Calculated properties

When hexagonal V5Si3B (P6_3/mcm, No. 193) is calculated with DFT (PBE), the total spin moment per formula unit is 0.00 μB.
When Heusler InAg2Li (Fm-3m, No. 225) is calculated with DFT (PBE), the total magnetization is 0.00 μB per formula unit.
We ran DFT (PBEsol) on orthorhombic PbInPtPd (Cmcm, No. 63) and found that its net magnetic moment is 0.00 μB per formula unit.
When tetragonal Rh2NpGe2 (I4/mmm, No. 139) is calculated with BEEF-vdW (remark: doubtful: the cells may be in different spin or electronic states, so their differences needn't come from the stated change), the total magnetic moment is 4.40 μB/formula unit.
When Ba2FeCd (R3m) is calculated with DFT-LDA, the magnetic moment per formula unit is 0.00 μB.
When Ruddlesden–Popper Ti2Nd2O5S2 is calculated with r2SCAN meta-GGA (remark: 4f moments left out), the net moment m per formula unit is 0.00 Bohr magnetons.
When Na2LiOs2O6 (R-3) is calculated with r2SCAN meta-GGA (remark: another spin order may be lower), the net moment is 0.90 μB/formula unit.
We ran r2SCAN meta-GGA on cubic Al2Rh (Fm-3m, No. 225) and found that its total magnetic moment is 0.00 μB/formula unit.
When monoclinic MnCdTe2 (Cm, No. 8) is calculated with r2SCAN0, the magnetic moment is 0.00 μB per formula unit.
When rhombohedral Ti4MgC3N2 (R-3m, No. 166) is calculated with DFT (PBEsol), the net moment m per formula unit is 0.00 Bohr magnetons.
We ran DFT (PBEsol) on tetragonal Sn2AlPt2 (P-4m2, No. 115) and found that its net moment m per formula unit is 0.00 Bohr magnetons.
We ran r2SCAN+rVV10 on orthorhombic PaOF3 (Immm, No. 71) and found that its magnetic moment per formula unit is 0.00 μB.
When tetragonal HfMnLi2O4 (I-4m2, No. 119) is calculated with r2SCAN+U, the magnetic moment is 0.00 μB per formula unit.
We ran r2SCAN meta-GGA on K2LiRhH6 (Fm-3m) and found that its total magnetic moment is 0.00 μB per formula unit.
We ran r2SCAN meta-GGA on LiY4AlSi2 (Pmm2) and found that its magnetic moment is 0.71 μB/formula unit.
When VSi2C3 (Cmc21) is calculated with TM (remark: another spin order may be lower), the net moment is 0.99 μB/formula unit.